First-principles data

optB88-vdW run on BiInAu3Sb (space group No. 38) (remark: doubtful: it includes the strain energy of another functional's geometry) finished: energy relative to the composition-weighted average of Au3InBi2 and Au3InSb2 in their Cmcm forms = 1.006 meV per atom